compound & space group & theory & conventional cell volume (10 atoms) [Å³] \\
\hline
Ti3Ta2Ru4Cu & P4mm & DFT-PBE & 151.2 \\